DFT results

At the r2SCAN+rVV10 level, C14H12Ag2N8S2 [Aea2] shows a nearest neighbours (C–H) of 1.08 Å, a nearest neighbours (C–N) of 1.17 Å, a nearest neighbours (C–S) of 1.65 Å and a nearest neighbours (Ag–N) of 2.25 Å. At the r2SCAN + SOC level, BeIn2Se4 [I-42m] shows a valence spin splitting of 0.00 meV, a valence spin splitting coefficient α of 0.08 eV Å, a conduction spin splitting of 0.00 meV and a conduction spin splitting coefficient α of 0.08 eV Å. According to r2SCAN+rVV10, MgZnTe2 [R3m] (300 K) has a lattice thermal conductivity within one 100 nm grain (a) of 5.2 W/(m K), a lattice thermal conductivity within one 100 nm grain (b) of 5.2 W/(m K) and a lattice thermal conductivity within one 100 nm grain (c) of 4.0 W/(m K). According to DFT-r2SCAN, Li2Ag8Pb5Mg5S20 [I-4] has a volume of 19.9 Å³/atom. At the DFT-HSE06 level, AgBiSn2Se4 [P2/m] shows a computed band gap with spin-orbit coupling of 0.00 eV. At the r2SCAN+rVV10 level, Cs2Hg3I8 [Cm] shows a mean Bader charge (Cs) of 0.84 e, a mean Bader charge (Hg) of 0.41 e and a mean Bader charge (I) of -0.36 e. At the DFT-r2SCAN level, In7GaO12 [C2/c] shows a hole mass (at 6° from a) of 4.3 m_e, a hole mass (along b) of 5.7 m_e and a hole mass (at 6° from the normal to the ab plane) of 7.3 m_e. According to DFT-r2SCAN, CaThRh4 [F-43m] has a plasma frequency of 2.87 eV, a rms Fermi velocity of 3.29 ×10⁵ m/s and a resistivity times mean free path of 21.5 ×10⁻¹⁶ Ω m². According to DFT-r2SCAN, Sc5SnSi2 [I4/mcm] has a net magnetic moment of 0.12 μB/atom. According to DFT-PBEsol, CdMg2S2Se [R3m] (at 4 GPa) has a lowest optical phonon at the zone centre (negative if imaginary) of 33.93 cm⁻¹. According to DFT-r2SCAN, Ag3Hf2F14 [P-1] has a bulk modulus of 38 GPa. At the DFT-r2SCAN level, CrZrO4 [I41md] shows a largest atomic moment of 1.75 μB, a magnetisation of 0.35 T and a lead of parallel spins over the best other order of 22 meV per magnetic atom.